Simulation summary

r2SCAN run on Cu5Au [Amm2] finished: states at Fermi level with spin-orbit coupling = 0.29 per eV per atom
r2SCAN run on Ta-Cu compound Ta4Cu3 [P6/mmm] finished: states at Fermi level with spin-orbit coupling = 0.65 per eV per atom, cohesive energy with spin-orbit coupling = 5.94 eV/atom
r2SCAN run on calcium gold aluminum silicide CaAu2AlSi [I-4m2] finished: states at Fermi level with spin-orbit coupling = 0.36 per eV per atom
r2SCAN run on Ba-Pt-In compound Ba3Pt2In9 [Immm] finished: states at Fermi level with spin-orbit coupling = 0.48 per eV per atom